| formula | space group | functional | optical dielectric constant (real part, 633 nm) | imaginary dielectric function ε_2(633 nm) |
|---|---|---|---|---|
| LaNiPdGe₂ | I4̄m2, no. 119 | r²SCAN | 4.1 | 11 |
| Y₂RhGa₆ | P3̄m1, no. 164 | r²SCAN | -2.9 | 21 |
| Y₂NiAl₈ | P4/mmm, no. 123 | r²SCAN | 6.2 | 26 |
| V₄SnGeC₂ | P6̄m2, no. 187 | r²SCAN | 2.4 | 18 |
| CaPt₃Si | I4mm, no. 107 | r²SCAN | -4.5 | 25 |
| Y₃CuAg₂ | P4/mmm, no. 123 | r²SCAN | -3.8 | 6.4 |
| BaAu₄In₃ | P4/mmm, no. 123 | r²SCAN | -20 | 18 |
| YRu₄P₂ | P4₂/mnm, no. 136 | r²SCAN | 1.0 | 36 |
| YPd₂Ag | Fm3̄m, no. 225 | r²SCAN | -0.65 | 7.1 |
| Ba₂RhPdIn₆ | Immm, no. 71 | r²SCAN | -6.6 | 26 |
| PdSnTe | Pca2₁, no. 29 | r²SCAN | 5.0 | 33 |
| Ca₃Au₂In₉ | Immm, no. 71 | r²SCAN | -8.8 | 27 |
| fluorite-type PtGa₂ | - | r²SCAN | -15 | 5.7 |
| ordered SrMg₁.₅Cd₀.₅ | R3̄m, no. 166 | r²SCAN | -14 | 6.4 |
| Ti3AlN | Pm-3m | r²SCAN | 17 | 17 |
| MgNiGe₂ | P4/nmm, no. 129 | r²SCAN | 6.7 | 18 |